| Crystal | Symmetry | Functional | Electronic specific-heat coefficient γ [mJ/(mol K²)] |
|---|---|---|---|
| Ti8C2N | C2/m | PBEsol+DMFT | 24.14 |